Ag(BF₄)₂ in No. 12 / r²SCAN+rVV10 shifted to the HSE06 gap / direct optical absorption onset E_onset at 1 μm⁻¹ 2.79 eV / calculated absorption onset relative to the band gap 0.05 eV / direct optical absorption onset E_onset at 10 μm⁻¹ 3.68 eV / α_dir(589 nm) 0.00 per μm / maximum theoretical PV efficiency for a 0.5-micrometer-thick absorber (direct absorption only) 3.8 %
uranyl hydroxide (UO₂(OH)₂) in No. 64 / r²SCAN+rVV10 shifted to the HSE06 gap / direct optical absorption onset E_onset at 1 μm⁻¹ 4.32 eV / calculated absorption onset relative to the band gap 0.41 eV / direct optical absorption onset E_onset at 10 μm⁻¹ 4.59 eV / α_dir(589 nm) 0.00 per μm / maximum theoretical PV efficiency for a 0.5-micrometer-thick absorber (direct absorption only) 0.0 %
Cd2(CN2)F2 in C2/m / r²SCAN shifted to the HSE06 gap / direct optical absorption onset E_onset at 1 μm⁻¹ 4.61 eV / calculated absorption onset relative to the band gap 1.14 eV / direct optical absorption onset E_onset at 10 μm⁻¹ 5.27 eV / α_dir(589 nm) 0.00 per μm / maximum theoretical PV efficiency for a 0.5-micrometer-thick absorber (direct absorption only) 0.0 %
MgTiO(BO₃) in No. 14 / r²SCAN+U shifted to the HSE06 gap / direct optical absorption onset E_onset at 1 μm⁻¹ 2.96 eV / calculated absorption onset relative to the band gap 0.05 eV / direct optical absorption onset E_onset at 10 μm⁻¹ 3.15 eV / α_dir(589 nm) 0.00 per μm / maximum theoretical PV efficiency for a 0.5-micrometer-thick absorber (direct absorption only) 3.8 %
FrCoO2 in Cmcm / r²SCAN+U shifted to the HSE06 gap / direct optical absorption onset E_onset at 1 μm⁻¹ 3.82 eV / calculated absorption onset relative to the band gap 0.05 eV / direct optical absorption onset E_onset at 10 μm⁻¹ 3.87 eV / α_dir(589 nm) 0.00 per μm / maximum theoretical PV efficiency for a 0.5-micrometer-thick absorber (direct absorption only) 0.2 %
CsLi7(P2O7)2 in P-1 / r²SCAN shifted to the HSE06 gap / direct optical absorption onset E_onset at 1 μm⁻¹ 8.09 eV / calculated absorption onset relative to the band gap 0.82 eV / direct optical absorption onset E_onset at 10 μm⁻¹ 8.96 eV / α_dir(589 nm) 0.00 per μm / maximum theoretical PV efficiency for a 0.5-micrometer-thick absorber (direct absorption only) 0.0 %
KTlCdCl₆ in No. 149 / r²SCAN+rVV10 shifted to the HSE06 gap / direct optical absorption onset E_onset at 1 μm⁻¹ 3.83 eV / calculated absorption onset relative to the band gap 0.20 eV / direct optical absorption onset E_onset at 10 μm⁻¹ 4.19 eV / α_dir(589 nm) 0.00 per μm / maximum theoretical PV efficiency for a 0.5-micrometer-thick absorber (direct absorption only) 0.3 %
CsHoIn2Br6 in R3 / r²SCAN+rVV10 shifted to the HSE06 gap (remark: 4f levels left out) / direct optical absorption onset E_onset at 1 μm⁻¹ 4.08 eV / calculated absorption onset relative to the band gap 0.23 eV / direct optical absorption onset E_onset at 10 μm⁻¹ 4.08 eV / α_dir(589 nm) 0.00 per μm / maximum theoretical PV efficiency for a 0.5-micrometer-thick absorber (direct absorption only) 0.0 %